{"compound": "UWB4", "space_group": "Cmmm, #65", "method": "r2SCAN", "C_V at 50 K [J/(mol K)]": 15.6, "C_V at 100 K [J/(mol K)]": 38.4, "C_V at 200 K [J/(mol K)]": 73.8, "C_V at 298 K [J/(mol K)]": 100.2, "C_V at 600 K [J/(mol K)]": 133.2, "C_V at 1000 K [J/(mol K)]": 143.4}
{"compound": "La5Y3O12", "space_group": "I212121, #24", "method": "r2SCAN", "C_V at 50 K [J/(mol K)]": 70, "C_V at 100 K [J/(mol K)]": 196, "C_V at 200 K [J/(mol K)]": 358, "C_V at 298 K [J/(mol K)]": 422, "C_V at 600 K [J/(mol K)]": 478, "C_V at 1000 K [J/(mol K)]": 490}
{"compound": "Hf", "space_group": "P63/mmc, #194", "method": "r2SCAN", "C_V at 50 K [J/(mol K)]": 14.0, "C_V at 100 K [J/(mol K)]": 21.3, "C_V at 200 K [J/(mol K)]": 24.0, "C_V at 298 K [J/(mol K)]": 24.5, "C_V at 600 K [J/(mol K)]": 24.8, "C_V at 1000 K [J/(mol K)]": 24.9, "experiment": "Hf (hcp, P63/mmc): heat capacity = 26.2 J/(mol K) (298 K)"}
{"compound": "Na2HfCl6", "space_group": "R-3", "method": "r²SCAN+rVV10", "C_V at 50 K [J/(mol K)]": 72.0, "C_V at 100 K [J/(mol K)]": 143.1, "C_V at 200 K [J/(mol K)]": 196.2, "C_V at 298 K [J/(mol K)]": 210.6, "C_V at 600 K [J/(mol K)]": 220.5, "C_V at 1000 K [J/(mol K)]": 223.2}
{"compound": "brownmillerite Ca2FeAlO5", "method": "r²SCAN+U", "C_V at 50 K [J/(mol K)]": 19.8, "C_V at 100 K [J/(mol K)]": 68.4, "C_V at 200 K [J/(mol K)]": 136.8, "C_V at 298 K [J/(mol K)]": 171.9, "C_V at 600 K [J/(mol K)]": 207.9, "C_V at 1000 K [J/(mol K)]": 217.8}
{"compound": "VAu2", "space_group": "Immm", "method": "r2SCAN", "C_V at 50 K [J/(mol K)]": 31.2, "C_V at 100 K [J/(mol K)]": 55.2, "C_V at 200 K [J/(mol K)]": 68.7, "C_V at 298 K [J/(mol K)]": 72.0, "C_V at 600 K [J/(mol K)]": 74.1, "C_V at 1000 K [J/(mol K)]": 74.7}
{"compound": "2H-MoSe2", "method": "r²SCAN+rVV10", "C_V at 50 K [J/(mol K)]": 14.1, "C_V at 100 K [J/(mol K)]": 39.3, "C_V at 200 K [J/(mol K)]": 61.8, "C_V at 298 K [J/(mol K)]": 68.4, "C_V at 600 K [J/(mol K)]": 73.2, "C_V at 1000 K [J/(mol K)]": 74.1, "experiment": "heat capacity = 70.584 J/(mol K) (298.15 K)"}
{"compound": "Li5TaO5", "space_group": "C2/m, #12", "method": "r2SCAN", "C_V at 50 K [J/(mol K)]": 16, "C_V at 100 K [J/(mol K)]": 60, "C_V at 200 K [J/(mol K)]": 153, "C_V at 298 K [J/(mol K)]": 202, "C_V at 600 K [J/(mol K)]": 252, "C_V at 1000 K [J/(mol K)]": 266}